| Compound | Space group | Theory | Result |
|---|---|---|---|
| YAuLi | Cm | r2SCAN | unit cell volume (Z = 4) 247.0 Å³ |
| tetragonal Mo5Si3 | - | r2SCAN | unit cell volume (32 atoms) 455.0 Å³; volume per atom 14.22 Å³ |
| CoFe2Ni3 | #65 | PBEsol | unit cell volume 128.1 Å³; number of formula units Z 2 |
| rock-salt INa | - | PET-OMat-S (machine-learned potential) | unit cell volume 279.5 Å³; number of atoms in the cell 8 |